First-principles data

## Sr$_{2}$Cu$_{3}$O$_{4}$Cl$_{2}$ in I4/mmm, #139
PBEsol+U results
largest ω$_{LO}$ among the polar modes: 646 cm^-1

## ZnTi(SO4)3 in R3c
r²SCAN results
largest ω$_{LO}$ among the polar modes: 1307 cm^-1

## Nd$_{4}$B$_{4}$O$_{11}$F$_{2}$ in C2/c, #15
r²SCAN results
largest ω$_{LO}$ among the polar modes: 1392 cm^-1

## Bi$_{6}$ZnO$_{8}$(SO$_{4}$)$_{2}$ in C2, #5
r²SCAN results
largest ω$_{LO}$ among the polar modes: 1191 cm^-1

## barium hafnium sulfide Ba$_{6}$Hf$_{5}$S$_{16}$ in I4/mmm, #139
r2SCAN and r2SCAN+rVV10 results
largest ω$_{LO}$ among the polar modes: 422 cm^-1

## SbBO$_{4}$ in I4$_{1}$/amd, #141
r²SCAN results
largest ω$_{LO}$ among the polar modes: 1148 cm^-1

## TbAl$_{3}$(BO$_{3}$)$_{4}$ in R32, #155
r²SCAN results
largest ω$_{LO}$ among the polar modes: 1469 cm^-1

## calcium ruthenium oxide CaRuO$_{4}$ in P$\bar{1}$, #2
r2SCAN and HSE06 results
largest ω$_{LO}$ among the polar modes: 863 cm^-1